Compound	Symmetry	System	Theory	Volume [Å³/atom]
AlScLa2O6	R-3	-	r2SCAN+rVV10	12.0
CuFe2(PO4)3	R-3c	-	r2SCAN+U	11.8
PuK6Br8	R-3	-	r2SCAN+rVV10	34.6
NiPtF2	R-3m	(0001) biaxial strain, ε = +1.2%	rev-vdW-DF2	14.5
Mg4SSe2Te	C2/m	-	DFT (r2SCAN)	21.3
HfCu2P2	P-3m1	external pressure of 4 GPa	HSE12s	15.1
NbCaO3	R-3c	-	TPSS	12.5
NbRuRhO6	P-31c	-	DFT (r2SCAN)	10.7
lithium metathioborate	I-42d	-	rev-vdW-DF2	14.7
SrAu2S2	I41/amd	-	DFT (r2SCAN)	24.4
AgCuBi	F-43m	-	HISS	21.1
Cs2RbAsF6	Fm-3m	-2.4% biaxial strain in the (110) plane	MACE-MPA-0 (machine-learned potential)	21.5